Simulation summary

## BaCaF in P4/nmm
r²SCAN+rVV10 results
states at the Fermi level: 0.27 per eV per atom

## monoclinic In2Ag2Se3S in C2
r²SCAN+rVV10 results
electron density of states mass: 0.10 m_e
effective density of conduction states at 300 K: 8.1e+17 per cm³
distance to the next conduction band: 1.98 eV
hole mass: 0.56 m_e
hole density of states mass: 0.67 m_e
effective density of valence states at 300 K: 1.4e+19 per cm³

## Sr4ZnIn3 in P4/mmm, (110) surface, 5.6 Å film
MACE-MPA-0 (machine-learned potential) results
surface energy: 0.43 J/m²

## orthorhombic RhBa4SbO8 in Cmmm, Si_{Sb} center
r²SCAN with HSE06 band edges results
remark: further charges may be stable
unpaired electrons (charge 0): 1
unpaired electrons (charge -1): 0.00

## orthorhombic Ag5Mg7Ca in Imm2
r²SCAN results
mean Bader charge (Ca): 1.36 e
mean Bader charge (Mg): 1.21 e
mean Bader charge (Ag): -1.97 e

## monoclinic C7H13CoN6 in P21/m
r²SCAN+rVV10 results
elastic constant (C46): -1.5 GPa

## rhombohedral ordered Cd0.8Zn0.2Te in R3m, Te_{Zn} center
r²SCAN+rVV10 with HSE06 band edges results
zero phonon line (hole capture at charge -1): 1.25 eV
relaxation energy (hole capture at charge -1): 0.62 eV
mean phonon energy (hole capture at charge -1): 10 meV
lower bound on the Huang Rhys factor (hole capture at charge -1): 59.2
classical barrier to nonradiative capture (hole capture at charge -1): 0.16 eV
emission peak if radiative (hole capture at charge -1): 0.63 eV

## monoclinic Mg3Te2Se (010) surface in Cc
r²SCAN+rVV10 results
surface energy: 0.51 J/m²

## tetragonal V3NbPt4 in I4/mmm
r²SCAN results
density of states within about 0.2 eV of the Fermi level: 0.614 states/eV per atom

## BaZnPb6 in P4/mmm
PBEsol results
lowest optical phonon at the zone centre (negative if imaginary): 20.51 cm⁻¹

## trigonal B3C2N5 in P3m1
r²SCAN+rVV10 results
exfoliation energy: 71.8 meV/Å²
exfoliation energy without the dispersion term: 40.4 meV/Å²

## orthorhombic AlZr3S in Cmcm
r²SCAN results
elastic constant (C11): 163 GPa
elastic constant (C12): 123 GPa
elastic constant (C13): 80.0 GPa
elastic constant (C22): 151 GPa
elastic constant (C23): 74.8 GPa
elastic constant (C33): 240 GPa

## monoclinic GeSiS3 in P21/c
r²SCAN+D4 results
density: 2.79 g/cm³
energy above competing phases: 23 meV/atom

## CrMoO4 in I41md
r²SCAN + SOC results
spin magnetisation: 0.73 T

## hexagonal SnRhEr in P-62m
r²SCAN results
colour CIELAB (L*): 74
colour CIELAB (a*): -3
colour CIELAB (b*): 0.00
colour CIELAB (C*): 3

## cubic RuH in Fm-3m
HSE06+D3 results
net moment: 0.00 μB per atom

## film of Amm2 KNbO3 (010) on P21/c Pb2O3 (100)
r²SCAN+rVV10 with HSE06 band edges results
valence offset (film less substrate): -1.70 eV
conduction offset (film less substrate): -0.39 eV

## Rb2CuClF3 in Aea2
r²SCAN + SOC results
spin magnetisation: 0.08 T

## tetragonal AlInLi2Se4 in I-42m
r²SCAN+D3(BJ)-ATM results
mean electron mass: 0.22 electron masses

## rhombohedral GaCdAsS in R3m, Li_{Cd} center
r²SCAN with HSE06 band edges results
remark: further charges may be stable
emission width at 300 K (electron capture at charge 0): 0.45 eV

## triclinic Ni2Ti3VP6O24 in P1
r²SCAN+U results
net moment: 0.08 μB per atom

## orthorhombic ZrF4 in Ccce, isolated sheet, 2L
rVV10 results
surface electron affinity: 4.51 eV

## orthorhombic Y2CaSe2S2 (001) surface in Pnma
r²SCAN+rVV10 results
surface energy: 0.57 J/m²

## triclinic Na2Mg(SO3)2·2H2O in P-1, conduction electrons
HSE06 + SOC results
Seebeck coefficient at 300 K (doping 1e+18 per cm³): -523 μV/K
Seebeck coefficient at 300 K (doping 1e+19 per cm³): -327 μV/K
Seebeck coefficient at 300 K (doping 1e+20 per cm³): -150 μV/K
Seebeck coefficient at 300 K (doping 1e+21 per cm³): -49 μV/K

## monoclinic AgBa3I2 in C2/m
r²SCAN+rVV10 results
mean Bader basin volume (Ag): 50.5 Å³
mean Bader basin volume (Ba): 32.6 Å³
mean Bader basin volume (I): 52.9 Å³

## CsMnCl3 in R-3m
r²SCAN+U+rVV10 results
rms displacement along one axis at 298 K (Cs): 0.155 Å
rms displacement along one axis at 298 K (Mn): 0.121 Å
rms displacement along one axis at 298 K (Cl): 0.141 Å

## spinel Co2SiO4
r²SCAN+U results
mean Bader basin volume (Co): 8.5 Å³
mean Bader basin volume (Si): 2.9 Å³
mean Bader basin volume (O): 11.9 Å³

## hexagonal SnGaEu in P63/mmc
r²SCAN results
permittivity at 633 nm (ε1): 8.8
permittivity at 633 nm (ε2): 25

## amorphous lanthanum-aluminum-oxygen (20 at.% La, 20 at.% Al and 60 at.% O), O_{i} center, mean of the individual site values
HSE06 results
remark: this method missed its lab check; a learned potential made the glass
vertical level above valence band (charge +1 to 0): 2.90 eV
vertical level below conduction band (charge +1 to 0): 2.36 eV
vertical level above valence band (charge -1 to -2): 3.71 eV
vertical level below conduction band (charge -1 to -2): 1.56 eV
vertical level above valence band (charge -2 to -1): 0.06 eV
vertical level below conduction band (charge -2 to -1): 5.18 eV

## monoclinic NiZnP2O7 in P21/c
r²SCAN+U results
bulk modulus: 131 GPa

## monoclinic AlAu2Mg3Ca2 in Cm
r²SCAN results
states at the Fermi level: 0.49 per eV per atom

## rhombohedral Ga4SbBi3 in R3m
PBEsol results
density of states within about 0.2 eV of the Fermi level: 0.082 states/eV per atom